Simulation summary

HSE06 gives tetragonal Zn₂SeS (P4̄m2) (m/n superlattice, m = 3, n = 3) a volume of 22 Å³/atom.